1. Al3InGa2P2Sb4 (C2): PBEsol volume of the conventional unit cell 637.7 Å³, number of atoms in the cell 24
2. NH4In4I5 (P-4): r2SCAN+rVV10 unit cell volume (Z = 1) 369.9 Å³
3. CsKSn2Br6 (P4/mmm): PBEsol cell volume 384.2 Å³, number of formula units Z 1, volume per atom 38.42 Å³
4. Ca2HgGe (I4/mmm): MACE-MPA-0 (machine-learned potential) (remark: doubtful) volume of the unit cell (8 atoms) 205.1 Å³